First-principles data

Formula; Symmetry; Theory; Remark; Result
tin(II) telluride; Pnma; vdW-DF3-opt2; -; volume of the conventional unit cell (Z = 4) 255.0 Å³
NaSrPb3B3N6; R-3m; GGA-PBEsol; -; volume of the conventional unit cell (hexagonal axes, Z = 3) 636.7 Å³
SnSi5; Cm; LDA; -; "volume of the conventional unit cell 263.4 Å³; number of formula units Z 2; volume per atom 21.95 Å³"
AgScS2; Fd-3m; HSE06; -; "volume of the conventional unit cell 1246 Å³; number of formula units Z 16; volume per atom 19.47 Å³"
Ag2Cd3Sn; C2/m; optB88-vdW; -; volume of the conventional unit cell (Z = 2) 256.1 Å³
YHgTe2; P-1; r2SCAN+rVV10; -; "volume of the conventional unit cell 268.7 Å³; number of atoms in the cell 8"
Co2PtPdSi4; Pm; GGA-PBEsol; -; volume of the conventional unit cell (Z = 1) 103.9 Å³
Cu2Ga2Te3S; C2; r²SCAN; -; volume of the conventional unit cell (16 atoms) 398.4 Å³
Ti3CrC; P4/mmm; r²SCAN; -; "volume of the conventional unit cell 68.35 Å³; number of formula units Z 1"
PtIn2Te5; R3m; r2SCAN+rVV10; -; "volume of the conventional unit cell (hexagonal axes) 722.9 Å³; number of atoms in the cell 24"
Hg2SO4; P2/c; vdW-DF-cx; -; "volume of the conventional unit cell 237.2 Å³; number of atoms in the cell 14"
Ca3La2; R-3m; r²SCAN; -; volume of the conventional unit cell (hexagonal axes, 15 atoms) 613.8 Å³
CuNi2O4; P-1; r²SCAN; -; "volume of the conventional unit cell 69.09 Å³; number of atoms in the cell 7"
LaAuAl; Imm2; r²SCAN; -; "volume of the conventional unit cell 284.0 Å³; number of atoms in the cell 12"
CaMg2Sb2; P-3m1; BLYP; -; "volume of the conventional unit cell 150.0 Å³; number of atoms in the cell 5"
Nb2CrRu; Fm-3m; LDA; -; "volume of the conventional unit cell 232.5 Å³; number of atoms in the cell 16"
SrNiSi2; R-3m; MACE-MPA-0 (machine-learned potential); -; "volume of the conventional unit cell (hexagonal axes) 229.3 Å³; number of formula units Z 3"
SrMnCuP2; I-4m2; HSE06; "not the ground state; doubtful"; "volume of the conventional unit cell 190.5 Å³; number of atoms in the cell 10"
Ca2ZrTiO6; C2/m; GGA-PBE; -; "volume of the conventional unit cell 248.4 Å³; number of atoms in the cell 20; volume per atom 12.42 Å³"
LaCuHg2; Cmcm; HSE06; -; "volume of the conventional unit cell 381.7 Å³; number of formula units Z 4; volume per atom 23.85 Å³"
CsLi2Br3; P-4m2; r2SCAN+SOC; -; "volume of the conventional unit cell 180.2 Å³; number of formula units Z 1; volume per atom 30.03 Å³"
Cs3InAs2; Pbca; r2SCAN+rVV10; -; "volume of the conventional unit cell 1978 Å³; number of formula units Z 8; volume per atom 41.21 Å³"
C2H4N2S2; P2_1/c; HSE06+D3(BJ); -; "volume of the conventional unit cell (Z = 2) 243.4 Å³; volume per atom 12.17 Å³"
BaLa2PtO5; P4/mbm; r2SCAN+rVV10; -; volume of the conventional unit cell (Z = 2) 280.1 Å³